DFT results

Crystal; Symmetry; Theory; Result
Sc5InO9; Cm, No. 8; SevenNet-0 (machine-learned potential); "unit-cell volume 350.4 Å³; number of formula units Z 2; volume per atom 11.68 Å³"
AgAlSe2; P-4m2, No. 115; GGA-PBEsol; "unit-cell volume 95.88 Å³; number of formula units Z 1"
DyTiSi; P4/nmm, No. 129; r²SCAN; unit-cell volume (6 atoms) 123.1 Å³
HoInO3; P63cm; r²SCAN; "unit-cell volume 414.6 Å³; number of atoms in the cell 30; volume per atom 13.82 Å³"
GaAsO3; R3m; r2SCAN+D3(BJ); unit-cell volume (hexagonal axes, Z = 3) 184.5 Å³
IrTaO4; P2/c, No. 13; SevenNet-l3i5 (machine-learned potential); unit-cell volume (Z = 2) 137.3 Å³
ZrW2TaSi4; Pm, No. 6; SevenNet-l3i5 (machine-learned potential); unit-cell volume (Z = 1) 122.3 Å³
C10H10F4N2Pt; C2/m; rVV10; "unit-cell volume 519.2 Å³; number of atoms in the cell 54; volume per atom 9.614 Å³"
In2Al4N3As3; P3m1, No. 156; HSE06; unit-cell volume (Z = 1) 213.7 Å³
Li7Ti2Ag6; I4/mmm; GGA-PBEsol; "unit-cell volume 477.6 Å³; number of atoms in the cell 30"
CdS; P63mc, No. 186; GGA-PBEsol; "unit-cell volume (Z = 4) 201.0 Å³; volume per atom 25.13 Å³"
GaAl2BSb4; Pm; r²SCAN; "unit-cell volume 209.7 Å³; number of atoms in the cell 8"
BaSnRhGe2; Fmm2, No. 42; r²SCAN; unit-cell volume (20 atoms) 460.2 Å³
Sr2HfPbO6; I4/m, No. 87; LDA; unit-cell volume (Z = 2) 272.3 Å³
VNi3Pd12; P4/mmm; r²SCAN; "unit-cell volume (16 atoms) 226.4 Å³; volume per atom 14.15 Å³"
zincblende SiGe; -; GGA-PBE; "unit-cell volume 175.3 Å³; number of formula units Z 4"
α-Ag3VO4; -; PW91; unit-cell volume (32 atoms) 482.4 Å³
Pb3V2O7; I4/mmm; r²SCAN; "unit-cell volume 308.9 Å³; number of atoms in the cell 24"
L12 NiAu3; Pm-3m; revTPSS; unit-cell volume (Z = 1) 61.60 Å³
Cd4SSe3; Pmn21; r²SCAN; "unit-cell volume 447.3 Å³; number of formula units Z 2"
Ge2F2IBr; Cc, No. 9; r2SCAN+rVV10+SOC; "unit-cell volume 572.6 Å³; number of atoms in the cell 24"
Nb2CrMn; Fm-3m, No. 225; LDA; "unit-cell volume 220.3 Å³; number of atoms in the cell 16"
BaSrCa4Ru8Si8; Amm2, No. 38; r²SCAN; "unit-cell volume 878.7 Å³; number of formula units Z 2; volume per atom 19.97 Å³"
TaMnPd6; P-6m2, No. 187; PET-OMat-S (machine-learned potential); "unit-cell volume 121.7 Å³; number of formula units Z 1"